First-principles data

formula & symmetry & method & result \\
\hline
In2SeS & R3m & rVV10 & unit cell volume (hexagonal axes) 693.4 Å³; number of formula units Z 6 \\
W7Nb & P-4m2 & PBEsol & unit cell volume 128.9 Å³; number of atoms in the cell 8 \\